First-principles data

When BN (F-43m) is measured, the band gap is 6.4 eV (cubic). Within GGA-PBEsol, BN [F-43m] is found to have a computed energy band gap of 4.28 eV.